Simulation summary

According to r2SCAN, Ba4MgO12Sn3 in Im-3m has a Curie point Tc of 161 K, a magnetic transition temperature (MFA) of 206 K, a ΘCW of 206 K and a width of the magnon spectrum of 458 meV.
At the r2SCAN level, B2Co4Ta in Cmmm shows a Curie point Tc of 836 K, a magnetic transition temperature (MFA) of 1340 K, a ΘCW of 1340 K and a width of the magnon spectrum of 1100 meV.